Simulation summary

- Ru(TeO3)2 (space group P21/c): hybrid DFT (HSE06) calculated least direct gap 2.09 eV